Simulation summary

Q: What does r2SCAN+U give for K4NaNi3F12 [Im-3m]?
A: The net magnetic moment is 0.00 μB/formula unit.

Task: estimate the r2SCAN result for La2MnGaO6 [C2/m].
Answer: total magnetic moment 0.00 μB per formula unit

Q: What does r2SCAN give for Ti8N7 [P-1]?
A: The net magnetisation is 0.00 μB per formula unit.

Q: What does r2SCAN give for MnFeCo6 [P4/mmm]?
A: The magnetic moment is 15.59 μB/formula unit.

Task: estimate the r2SCAN+rVV10 result for MnAsSe4 [C2/m] (remark: the magnetic order is undecided).
Answer: total spin moment 2.42 μB/formula unit

Q: What does r2SCAN give for Co3Ir5 [C2/c]?
A: The total magnetic moment is 7.53 μB per formula unit.

Q: What does r2SCAN+rVV10 give for K2Te3 [Cmc21]?
A: The net moment is 0.00 μB/formula unit.

Q: What does HSEsol give for Sr2SnO [Cmcm]?
A: The magnetic moment per formula unit is 0.00 μB.

Q: What does r2SCAN+U+rVV10 give for Pb2TiO3 [Cmcm]?
A: The total magnetic moment is 0.00 μB/formula unit.

Q: What does r2SCAN+rVV10 give for BaYSi4N7 [P63mc]?
A: The total spin moment per formula unit is 0.00 μB.

Q: What does r2SCAN give for Li2CaCoO4 [I-42m]?
A: The magnetic moment is 5.00 μB/formula unit.

Q: What does HSE06 give for Na2PbHfSi2O8 [P-3m1]?
A: The net magnetic moment is 0.00 μB/formula unit.

Task: estimate the r2SCAN+D3(BJ) result for MnCoO4 [C2/m] (remark: another spin order may be lower).
Answer: total spin moment 4.00 μB/formula unit

Q: What does r2SCAN give for Zr2Cu [P-62m]?
A: The magnetic moment is 0.00 μB/formula unit.

Task: estimate the HSE12 result for VRhPd6 [P4/mmm] (remark: doubtful: the run may have ended in a false, metastable or unconverged electronic or spin state).
Answer: magnetic moment 0.26 μB per formula unit

Q: What does r2SCAN+rVV10 give for K4In3AlP4 [Pm]?
A: The net magnetisation is 0.00 μB per formula unit.